Within MACE-MPA-0+D3(BJ) (machine-learned potential), CsRbSn2O3 (R-3m) (+1.2% shear strain between [1-100] and [0001]) is found to have an energy relative to the unstrained cell of 0.112 meV/atom and a shear stress of 0.115 GPa.
Within SG4, In2AlN3 (P-3m1) ((0001) in-plane biaxial strain of -2.4%) is found to have an energy relative to the unstrained cell of 19.76 meV/atom and a mean in-plane stress, positive in tension of -12.14 GPa.